Simulation summary

| compound | symmetry | method | energy by which the lowest altermagnetic ordering is favored over its best non-AM competitor [meV per magnetic atom] |
|---|---|---|---|
| VO2 | Pbcn | r²SCAN+U | -74.0 |